Calculated properties

| formula | symmetry | theory | remark | result |
|---|---|---|---|---|
| PbCdNa$_2$ | F$\bar{4}$3m | LAK | - | unit-cell volume 428.9 Å³; number of atoms in the cell 16 |
| HgCdSe$_2$ | P3m1 | Stillinger-Weber (force field) | - | unit-cell volume 111.6 Å³; number of formula units Z 1 |
| RbNaLi4Sb2 | R-3m | DFT-r2SCAN | - | unit-cell volume (hexagonal axes) 592.3 Å³; number of formula units Z 3 |
| copper iron selenide | P$\bar{4}$2m | DFT-HSE06 | - | unit-cell volume (Z = 2) 183.1 Å³; volume per atom 22.89 Å³ |
| Ge$_2$Si$_3$C$_3$Sn$_2$ | P3m1 | vdW-DF-C09 | - | unit-cell volume 165.0 Å³; number of atoms in the cell 10 |
| MoMnSr$_2$O$_6$ | P2$_1$/c | r²SCAN+U | - | unit-cell volume (Z = 2) 257.0 Å³; volume per atom 12.85 Å³ |
| ordered CsNa$_{0.5}$Li$_{0.5}$Te$_{0.5}$Se$_{0.5}$ | I2$_1$2$_1$2$_1$ | DFT-PBEsol | - | unit-cell volume (24 atoms) 811.7 Å³ |
| Zn$_2$Cd$_3$S$_3$Se$_2$ | Imm2 | DFT-HSE06 | - | unit-cell volume 488.7 Å³; number of formula units Z 2 |
| Tl$_4$CsSb$_2$ | Cmmm | r²SCAN+rVV10 | - | unit-cell volume 487.5 Å³; number of atoms in the cell 14 |
| Al$_5$N$_2$Sb$_2$P | Cm | MACE-MPA-0 (machine-learned potential) | doubtful: it relaxed to a cell whose proportions differ from the given one's by over 8% | unit-cell volume (Z = 2) 366.8 Å³ |
| In$_6$Cd$_2$Sr$_2$O$_{12}$Te | Fmm2 | DFT-PBEsol | - | unit-cell volume 1967 Å³; number of formula units Z 4 |
| rock-salt BaO | Fm-3m | rigid-ion Morse (force field) | - | unit-cell volume (8 atoms) 166.5 Å³ |
| SnSiO3 | R-3 | PET-OMat-S (machine-learned potential) | - | unit-cell volume (hexagonal axes) 420.3 Å³; number of formula units Z 6 |
| Zr4VCrN6 | C2/m | DFT-r2SCAN | - | unit-cell volume 270.6 Å³; number of formula units Z 2 |
| ZIS | Aem2 | DFT-PBEsol | - | unit-cell volume 652.4 Å³; number of atoms in the cell 28; volume per atom 23.30 Å³ |
| TiP$_3$N$_6$ | C2/c | r²SCAN+rVV10 | - | unit-cell volume 846.4 Å³; number of formula units Z 8; volume per atom 10.58 Å³ |